diamond cubic Si (100) surface [Fd-3m]; the study of adsorption in HSE06+D4 (starting from r2SCAN's structures); HSE06-D4 E_ad of H -0.87 eV
Pd4Sb [C2/m], (001) surface; the study of adsorption in HSE06+D4 (starting from r2SCAN's structures); HSE06-D4 E_ad of H -0.76 eV; HSE06-D4 E_ad of S -0.75 eV; E_ads(H) − E_ads(S) (HSE06+D4) 0.00 eV
tetragonal MgAg2SiTe4 (001) surface [I-42m]; the study of adsorption in HSE06+D4 (starting from r2SCAN+rVV10's structures); HSE06-D4 E_ad of H 0.85 eV